| Compound | Space group | System | measured | Method | Remark | net magnetic moment μ [μB/atom] |
|---|---|---|---|---|---|---|
| V3GaO8 | Cm | [010] axis strained by -3.6%, remaining dimensions unchanged | - | DFT-LDA | - | 0.2 |
| K2NaOBr | P4/mmm | - | - | r²SCAN | - | 0.0 |
| ZrGaAlGe | I-4m2 | - | - | r²SCAN | - | 0.0 |
| Si2TeS3 | P21 | - | - | r²SCAN+rVV10 | - | 0.0 |
| Pb2CuCl6 | P21/c | - | - | r²SCAN+rVV10 | - | 0.1 |
| NaTlUF6 | P-31c | - | - | r²SCAN+U | - | 0.2 |
| CoSO4 | Pnma | - | - | r²SCAN+U | - | 0.0 |
| mullite-type YMn2O5 | - | - | - | r²SCAN+U | - | 0.0 |
| GdCuIn | P-62m | - | - | PBEsol+SOC | - | 2.4 |
| Cs2TlMnCl6 | Fm-3m | (110) surface plane, film 14.9 angstroms in thickness | - | DFT-LDA | - | 0.4 |
| K2Cu3RuF12 | R-3m | - | - | r²SCAN+U | - | 0.2 |
| Ta2Fe5SiB2 | P4/mbm | - | - | r²SCAN | - | 0.0 |
| NaInTe2 | I4/mcm | - | - | r²SCAN | - | 0.0 |
| MnCoTe | F-43m | -3% uniaxial strain along [111] | - | optB86b-vdW+SOC | - | 1.3 |
| Ba2PuNbO6 | C2/m | - | - | r²SCAN+U | - | 0.0 |
| Ca6MgAl2 | Immm | - | - | r²SCAN | - | 0.0 |
| chalcopyrite TlAgS2 | - | - | - | r²SCAN | - | 0.0 |
| MnFe3P4 | Pm | - | - | r²SCAN | - | 0.0 |
| Rb3LiPu2O9 | P-3m1 | - | - | r²SCAN | - | 0.0 |
| Mn7As3 | P4 | - | - | r²SCAN+rVV10 | - | 0.2 |
| SrLa2Mn2O7 | I4mm | - | - | r²SCAN+U | - | 0.7 |
| Ni2PtF8 | C2/m | (001) surface plane, film 12.5 angstroms in thickness | - | LDA+U | not the ground state | 0.4 |
| Tl2Cu3AcF12 | R-3m | - | - | r²SCAN | - | 0.2 |
| Mn3Se2S4 | Pbca | - | - | r²SCAN | - | 0.0 |
| Y2ZnAl3 | Fmmm | - | - | r²SCAN | - | 0.0 |
| KHg4InGa4Se6S6 | P1 | - | - | r²SCAN | - | 0.0 |
| Pr2Ti2O5S2 | I4/mmm | - | - | GGA-PBEsol | - | 0.4 |
| LiFeRh4Al6 | P-3m1 | - | - | r²SCAN | - | 0.0 |
| Fe3Si | Pm-3n | - | Fe3Si (DO3, Fm-3m): saturation moment per atom = 1.2 μB (extrapolated to 0 K) | r²SCAN | - | 1.9 |
| Eu2SiN2O2 | P-3m1 | under 2 GPa | - | PBEsol+U+SOC | - | 1.7 |
| GePN3 | Cc | - | - | r²SCAN | - | 0.0 |
| BiScO3 | C2/c | - | - | HSE | - | 0.0 |